DFT results

According to r2SCAN shifted to the HSE06 gap, celsian-type Al2BaGe2O8 has a static index of refraction (electronic only) of 1.62, an electronic part of the relative permittivity (εel) of 2.61, a n at 589 nm of 1.63, a long-wavelength refractive-index anisotropy of 0.022, an optical birefringence at 589 nm of 0.022 and an Abbe number Vd of 59.